DFT results

Within r2SCAN+rVV10, B2 TbMg(100) on top of triclinic HfZrO4(001) [baddeleyite (001)] (remark: this method failed a lab check: work of separation) is found to have a work of separation of 3.10 J/m². hexagonal Sc2O2S(0001) on top of cubic ZrO2(111) was studied in r2SCAN+rVV10, where its work of separation equals 2.60 J/m², its shortest distance across equals 2.07 Å and its interface dipole equals -0.75 eV. body-centered tetragonal In(001) on top of cubic Nb3Ge(100) was studied in r2SCAN+rVV10, where its work of separation equals 2.52 J/m², its shortest distance across equals 2.77 Å and its contact potential equals 0.265 eV. P6/mmm TaB2(10-11) on P21/c As2Se3(010) was studied in r2SCAN+rVV10 (remark: this method failed a lab check: work of separation), where its work of separation equals 0.961 J/m². Within r2SCAN+rVV10, wurtz-stannite Cu2ZnSiS4(110) on top of orthorhombic Ca2Sn(101) is found to have a work of separation of 1.13 J/m², a shortest distance across of 2.56 Å and an interface dipole of 0.629 eV. Within r2SCAN+rVV10, I4/mcm Ta2Ni(110) on Imm2 Cu2GeTe3(010) is found to have a work of separation of 3.01 J/m², a shortest distance across of 2.53 Å and a contact potential of -0.629 eV. P63/mmc C(0001) on I-42d AgGaS2(110) was studied in r2SCAN+rVV10 (remark: this method failed a lab check: work of separation), where its work of separation equals 0.24 J/m². cubic ZnSe(100) on top of hexagonal CuAlO2(10-10) was studied in r2SCAN+rVV10, where its work of separation equals 0.534 J/m², its shortest distance across equals 2.10 Å and its interface dipole equals 0.940 eV. Within r2SCAN+rVV10, palmierite-type Ba3V2O8(01-12) on top of orthorhombic Sb2S3(100) is found to have a work of separation of 0.43 J/m², a shortest distance across of 2.25 Å and an interface dipole of -1.23 eV. Within r2SCAN+rVV10, Cu(001) on C-ended MoC(0001) (tungsten carbide structure) is found to have a work of separation of 4.85 J/m², a work of adhesion (at most twice the metal's surface energy) of 4.04 J/m², a contact angle of 0 degrees and a spacing of 1.30 Å. P63/mmc Na3P(0001) on P63/mmc MoTe2(0001) was studied in r2SCAN+rVV10, where its work of separation equals 0.372 J/m², its shortest distance across equals 3.17 Å and its interface dipole equals -1.63 eV. Fm-3m Ir(100) on R-3m MgCN2(01-12) was studied in r2SCAN+rVV10 (remark: this method failed a lab check: work of separation), where its work of separation equals 1.20 J/m². Within r2SCAN+rVV10, monoclinic MoO2(010) on top of monoclinic Pt3Si(11-1) is found to have a work of separation of 1.94 J/m², a shortest distance across of 1.66 Å and a contact potential of 0.75 eV. Within r2SCAN+rVV10, rhombohedral CsICl2(10-11) on top of cubic PbSe(110) is found to have a work of separation of 0.638 J/m², a shortest distance across of 2.59 Å and an interface dipole of 1.40 eV. F-43m CdS(110) on F-43m CuBr(110) was studied in r2SCAN+rVV10, where its work of separation equals 0.83 J/m², its shortest distance across equals 2.18 Å and its interface dipole equals -0.16 eV. R-3 MgTiO3(0001) on P63mc CdSe(0001)A was studied in r2SCAN+rVV10, where its work of separation equals 0.907 J/m², its shortest distance across equals 2.42 Å and its interface dipole equals -1.97 eV.